Calculated properties

Within DFT (PBEsol), Ta2NbWMo2 [Cmm2] is found to have a volume of the unit cell (Z = 2) of 196.6 Å³ and a volume per atom of 16.39 Å³.
Within HSE06+D3, monoclinic ScInS3 [P2_1/m, monoclinic] is found to have a volume of the unit cell (10 atoms) of 247.2 Å³.
monoclinic La3O3(AsO4) [C2/m, monoclinic] was studied in DFT (r2SCAN), where its volume of the unit cell equals 2211 Å³ and its number of atoms in the cell equals 132.
MnSiAl2 [I4/mmm] was studied in MACE-MPA-0 (machine-learned potential), where its volume of the unit cell equals 103.9 Å³ and its number of atoms in the cell equals 8.